{"compound": "Gd2SnGeO7", "space_group": "Imma", "method": "a learned potential, harmonic, on a structure that the potential relaxed and DFT didn't", "ω_upper/ω_lower of the lowest phonon gap (MLIP, 1 if none)": 1, "zero-point energy from a machine-learned potential [meV per atom]": 67.3, "vibrational entropy at 298 K by a learned potential [J/(mol K)]": 212}
{"compound": "Ba2PtSiO6", "space_group": "Ima2, no. 46", "method": "PET-MAD, harmonic, on a structure that the potential relaxed and DFT didn't", "ω_upper/ω_lower of the lowest phonon gap (MLIP, 1 if none)": 1.07, "zero-point energy from a machine-learned potential [meV per atom]": 67.9, "vibrational entropy at 298 K by a learned potential [J/(mol K)]": 217}
{"compound": "Ba6V4SeS15", "space_group": "R3c, no. 161", "method": "a learned potential, harmonic, on a structure that the potential relaxed and DFT didn't", "ω_upper/ω_lower of the lowest phonon gap (MLIP, 1 if none)": 1.07, "zero-point energy from a machine-learned potential [meV per atom]": 36.7, "vibrational entropy at 298 K by a learned potential [J/(mol K)]": 900}
{"compound": "Ca15Sc(BO3)(SeO3)15", "space_group": "P1, no. 1", "method": "a learned potential, harmonic, on a structure that the potential relaxed and DFT didn't", "ω_upper/ω_lower of the lowest phonon gap (MLIP, 1 if none)": 1.08, "zero-point energy from a machine-learned potential [meV per atom]": 68.5, "vibrational entropy at 298 K by a learned potential [J/(mol K)]": 1648}
{"compound": "Sc2S5", "space_group": "Imm2, no. 44", "method": "PET-MAD, harmonic, on a structure that the potential relaxed and DFT didn't", "ω_upper/ω_lower of the lowest phonon gap (MLIP, 1 if none)": 1.15, "zero-point energy from a machine-learned potential [meV per atom]": 41.3, "vibrational entropy at 298 K by a learned potential [J/(mol K)]": 191.1}
{"compound": "SnSi2O5", "space_group": "C2, no. 5", "method": "PET-MAD, harmonic, on a structure that the potential relaxed and DFT didn't", "ω_upper/ω_lower of the lowest phonon gap (MLIP, 1 if none)": 1.01, "zero-point energy from a machine-learned potential [meV per atom]": 86.8, "vibrational entropy at 298 K by a learned potential [J/(mol K)]": 145.6}
{"compound": "BaMn3S4", "space_group": "P3121", "method": "PET-OMat, harmonic, on a structure that the potential relaxed and DFT didn't", "ω_upper/ω_lower of the lowest phonon gap (MLIP, 1 if none)": 1.13, "zero-point energy from a machine-learned potential [meV per atom]": 31.2, "vibrational entropy at 298 K by a learned potential [J/(mol K)]": 281.6}
{"compound": "ZnIn2SnO6", "space_group": "Pcca", "method": "PET-MAD, harmonic, on a structure that the potential relaxed and DFT didn't", "ω_upper/ω_lower of the lowest phonon gap (MLIP, 1 if none)": 1, "zero-point energy from a machine-learned potential [meV per atom]": 62.2, "vibrational entropy at 298 K by a learned potential [J/(mol K)]": 202}